Calculated properties

SrLaMg2 (P4/mmm) by DFT-r2SCAN → ωp 1.79 eV, r.m.s. Fermi speed 2.55 ×10⁵ m/s, ρ0λ product 42.8 ×10⁻¹⁶ Ω m², minimum unscreened plasma frequency 1.57 eV, maximum plasma energy ħω_p 2.17 eV, ρλ product along the best axis 31.9 ×10⁻¹⁶ Ω m²
Cu2C2N2SeS (P3m1), 2 + 2 superlattice by DFT-r2SCAN → calculated band gap Eg 2.1 eV
Sr2Zn3O5 (Immm) by DFT-r2SCAN → mass density 5.80 g/cm^3, signed distance to the hull of all other phases (positive above) 82 meV atom⁻¹, cohesive energy 4.32 eV per atom
Pb2ZrTiO6 (P4mm) by DFT-r2SCAN → spontaneous polarization Ps 90.2 μC/cm², upper limit of the energy barrier to polarisation reversal 39.6 meV atom⁻¹, polar well depth ΔE per atom (upper bound) 39.6 meV atom⁻¹, upper limit of the intrinsic coercive field 8.0 MV/cm, excess energy of the non-polar reference phase over the polar crystal 39.6 meV atom⁻¹; vs experimental value: PbZr0.5Ti0.5O3 (alloy): spontaneous polarisation = 35.7 μC/cm² (MOD film on platinum, annealed at 700 C)